Calculated properties

Formula & Space group & Theory & Shear modulus [GPa] & Modulus of elasticity in tension [GPa] & Poisson ratio (ν) & Density [g/cm^3] & Modulus of hydrostatic compression [GPa] & Universal elastic anisotropy index \\
\hline
intermetallic Hf2CrMn3 & No. 166 & r2SCAN & 87.8 & 195 & 0.11 & 10.2 & 82.9 & 0.08 \\
magnesium scandium hafnium sulfide MgSc2HfS6 & No. 146 & r2SCAN & 37.9 & 98.8 & 0.30 & 3.83 & 84.1 & 0.04 \\
barium scandium oxide Ba3Sc2O6 & No. 139 & r2SCAN & 48.5 & 126 & 0.29 & 5.39 & 102 & 0.58 \\
In3Sb & Pmmm & r2SCAN+rVV10 & 9.8 & 27.4 & 0.39 & 7.27 & 42.3 & 1.2 \\
C14H28N4O18S2V2 & P-1 & r2SCAN+rVV10 & 10.7 & 27.9 & 0.31 & 1.99 & 22.6 & 1.3 \\
SrRhSbO6 & No. 149 & r2SCAN & 42.8 & 113 & 0.31 & 5.30 & 90.5 & 1.1 \\
lanthanum zirconium germanide LaZrGe3 & No. 194 & r2SCAN & 60.2 & 149 & 0.24 & 6.67 & 93.5 & 0.06 \\
ThNiSi & I41md & r2SCAN & 41.6 & 113 & 0.35 & 9.09 & 128 & 0.29 \\